| formula | symmetry | method | result |
|---|---|---|---|
| rhombohedral TiBi2FeO6 | No. 148 | PET-OMat-S (machine-learned potential) | unit cell volume (hexagonal axes, Z = 3) 391.0 Å³ |
| monoclinic Ac2NiTcO6 | No. 4 | r²SCAN+U | unit cell volume (Z = 4) 522.0 Å³; volume per atom 13.05 Å³ |
| tetragonal Ba2Cu3O4Cl2 | No. 139 | LAK | volume of the conventional unit cell 438.9 Å³; number of formula units Z 2 |
| rhombohedral CoRuCu4 | No. 166 | MACE-MPA-0 (machine-learned potential) | conventional cell volume (hexagonal axes) 270.9 Å³; number of formula units Z 3 |
| monoclinic CsRbThPbS4 | No. 10 | MACE-MPA-0+D3(BJ) (machine-learned potential) | cell volume (Z = 1) 245.2 Å³; volume per atom 30.65 Å³ |
| rhombohedral SrCu9Al4 | No. 166 | r2SCAN | unit cell volume (hexagonal axes) 617.8 Å³; number of formula units Z 3 |
| cubic SrCaTi2O6 | No. 225 | SCAN | cell volume 468.1 Å³; number of formula units Z 4 |
| MgCdTe2 | P3m1 | PBE | unit cell volume 141.5 Å³; number of formula units Z 1 |
| rhombohedral PdP2Br6 | No. 148 | rev-vdW-DF2 | conventional cell volume (hexagonal axes) 775.7 Å³; number of atoms in the cell 27 |
| W3Ni3C | Fd-3m | r2SCAN | cell volume V 1332 Å³; number of atoms in the cell 112 |
| 9R perovskite barium metasilicate | - | HSE06 | unit cell volume (hexagonal axes, 45 atoms) 529.2 Å³ |
| monoclinic CSi2N4 | No. 11 | r2SCAN | volume of the unit cell (Z = 2) 125.8 Å³; volume per atom 8.986 Å³ |
| tetragonal LaAuGa2Al4 | No. 123 | r2SCAN | cell volume V 156.3 Å³; number of formula units Z 1 |
| wurtzite-derived zinc antimony nitride | - | PET-OMAD-S (machine-learned potential) | conventional cell volume 308.9 Å³; number of atoms in the cell 24 |
| trigonal Al2NP | No. 156 | PBEsol | unit cell volume (Z = 1) 59.76 Å³ |
| tetragonal RuFe2Ni | No. 123 | MACE-MPA-0 (machine-learned potential) | unit cell volume 49.19 Å³; number of formula units Z 1 |